Computed values

With PBEsol, we obtain for CdAgSeF (space group P4/nmm, No. 129) a mean atomic volume of 17.2 Å^3/atom.

Calculations on the CaNb2O4(100) (Pbcm)/BaTiO3(010) (Amm2) interface with r2SCAN+rVV10 yield a minimum interfacial distance of 2.07 Å.

Calculations on HfMo3S6Te2 (space group P3m1) with rev-vdW-DF2 yield a ΔE_f of -0.89 eV atom⁻¹.

With r2SCAN+rVV10, we obtain for C28H24O4S4 (space group P-1) a ⟨V_Bader⟩(C) of 10.2 Å3, a ⟨V_Bader⟩(H) of 6.5 Å3, a ⟨V_Bader⟩(O) of 13.9 Å3 and a ⟨V_Bader⟩(S) of 26.0 Å3.

With r²SCAN, we obtain for the Si–Zr antisite pair in Zr3SiO8 (space group I-42m, No. 121) (charge: 0) an energy cost of swapping two nearby atoms of 1.77 eV.

With r²SCAN, we obtain for Ti2SiN4 (space group Pm, No. 6) a mean atomic volume of 11.0 Å^3/atom.

With r2SCAN+SOC, we obtain for Al2Au4AgMn (space group R-3m, No. 166) a magnetocrystalline anisotropy constant of 0.89 MJ/m³ and a magnetic anisotropy ΔE of 0.73 meV per magnetic atom.

With r²SCAN, we obtain for a beryllium–silicon defect pair (Be_Ga–Si_As) in ZB gallium(III) arsenide a (-/2-) double acceptor level above the valence band of 0.32 eV.

With HSE06, we obtain for the (011) surface plane of C12H8Ca2O6 (space group P21/c, No. 14) (outermost layer HO, subsurface H, CH, C (out of CH), C (out of CHO) and H2O, from the bulk band edges) an E_vac − E_VBM of 6.43 eV.

With r²SCAN, we obtain for the (001) surface plane of β-FeTiH (space group Pmma, No. 51) (outermost layer a half layer of H, subsurface Ti) a Δz of surface H (positive away from the slab center) of -0.13 Å.

Calculations on Ti3MnC2As2 (space group P3m1) with r²SCAN yield a D(E_F) of 0.47 per eV per atom.

Calculations on holes in AuScSnTe3 (space group P21/m) with r2SCAN+SOC (remark: The undoped crystal's own electrons and holes change the coefficient by 10 μV/K or more up to 10¹⁹ per cm³ at 600 K and up to 10²⁰ at 900 K, and the second set's often at heavier doping and lower temperature too. Those values hang on the gap, and on giving electrons and holes the same relaxation time. r2SCAN usually makes a gap too narrow. HSE06 gives these bands a gap of 0.54 eV) yield a thermoelectric power at 300 K and a carrier density of 1e+18 cm⁻³ of 500 μV/K, a thermoelectric power at 300 K and a carrier density of 1e+19 cm⁻³ of 313 μV/K, a thermoelectric power at 300 K and a carrier density of 1e+20 cm⁻³ of 129 μV/K and a thermoelectric power at 300 K and a carrier density of 1e+21 cm⁻³ of 20 μV/K.